Computed values

Calculations on Sc2Ni3Si (P6_3/mmc) with PET-OMat-S (machine-learned potential) yield a cell volume of 165.8 Å³ and a number of atoms in the cell of 12.
With r2SCAN, we obtain for SrNi5 (P6/mmm) a unit-cell volume of 84.90 Å³, a number of formula units Z of 1 and a volume per atom of 14.15 Å³.
Calculations on HfIr (P4/mmm) with PBEsol yield a conventional cell volume of 33.78 Å³ and a number of atoms in the cell of 2.
Calculations on TiPdGe (P-62m) with HSEsol yield a unit cell volume (9 atoms) of 135.3 Å³.
Calculations on Nb4Sb2O (P-6m2) with MACE-MPA-0 (machine-learned potential) (remark: doubtful: it relaxed to a cell whose proportions differ from the given one's by over 8%) yield a cell volume V of 133.6 Å³ and a number of atoms in the cell of 7.
Calculations on Pt2NiAl3 (P4/mmm) with LDA yield a volume of the unit cell of 79.10 Å³ and a number of atoms in the cell of 6.
With WC, we obtain for KInI2 (R3m) a unit cell volume (hexagonal axes) of 493.7 Å³ and a number of formula units Z of 3.
Calculations on TiIrO4 (I41md) with r2SCAN yield a unit cell volume (24 atoms) of 254.3 Å³ and a volume per atom of 10.60 Å³.